First-principles data

r²SCAN+rVV10 gives BaSb₂P₄O₁₆ in R3̄ a net magnetic moment per formula unit of 0.00 μB.
r²SCAN+rVV10 gives Sn₂Al₃Ru₈Ta₃ in R3̄m a net magnetic moment per formula unit of 0.00 μB.
rev-vdW-DF2 gives MnSb₂ in I4/mcm (remark: other calculations of this phase find no net moment) a net magnetic moment per formula unit of 2.77 μB.
r2SCAN meta-GGA predicts that Ti3Te4 in C2/m has a net magnetic moment per formula unit of 3.99 μB.
r²SCAN+rVV10 predicts that Zn₂Pt₂Cs in I4/mmm has a net magnetic moment per formula unit of 0.00 μB.
r²SCAN+rVV10 predicts that InLaI₄ in Amm2 has a net magnetic moment per formula unit of 0.00 μB.
r2SCAN meta-GGA gives Sn₃Ti₆C₄ in P6̄m2 a net magnetic moment per formula unit of 0.00 μB.
r2SCAN meta-GGA gives Nb₂Sn₃ZnO₉ in Cm a net magnetic moment per formula unit of 0.00 μB.
vdW-DF-cx predicts that Sn₅Te₄Se in R3̄m has a net magnetic moment per formula unit of 0.00 μB.
r2SCAN meta-GGA predicts that Zr₅Si₃N in P6₃/mcm has a net magnetic moment per formula unit of 0.00 μB.
DFT-LDA predicts that spinel Fe₂MnO₄ in Fd3̄m has a net magnetic moment per formula unit of 4.76 μB.
r2SCAN meta-GGA gives WOsCsO₆ in Imma a net magnetic moment per formula unit of 0.00 μB.
r²SCAN+rVV10 gives Sr₂Ba₂As₂O in I4/mmm a net magnetic moment per formula unit of 0.00 μB.
DFT (PBEsol) gives Ni₄Co₃Fe₃ in P4mm (remark: doubtful; another spin order may be lower) a net magnetic moment per formula unit of 9.08 μB.
HSE06 hybrid DFT gives AgBa₆O₂ in C2/m a net magnetic moment per formula unit of 0.00 μB.
DFT (PBEsol) gives Tl₂RbGd₃S₆ in C2/m (remark: another spin order may be lower) a net magnetic moment per formula unit of 21.0 μB.
PBE+U gives Al₂₂La₃Eu₃ in Cm (remark: another spin order may be lower) a net magnetic moment per formula unit of 21.11 μB.
r2SCAN meta-GGA predicts that FeYGe₂O₇ in C2/m has a net magnetic moment per formula unit of 0.00 μB.
r2SCAN meta-GGA predicts that NbKTeO₆ in P3̄1c has a net magnetic moment per formula unit of 0.00 μB.
r²SCAN+rVV10 gives Pb2SeF2 in I4/mmm a net magnetic moment per formula unit of 0.00 μB.
AM05 gives Mn2HgCd in Fm-3m a net magnetic moment per formula unit of 0.00 μB.
r²SCAN+rVV10 predicts that Hf2Nb2Te in P4/nmm has a net magnetic moment per formula unit of 0.00 μB.
r2SCAN meta-GGA predicts that Al₂₀Ti₂Ba in Fd3̄m has a net magnetic moment per formula unit of 0.00 μB.
r²SCAN+U+rVV10 predicts that alpha-GaCuO₂ has a net magnetic moment per formula unit of 0.00 μB.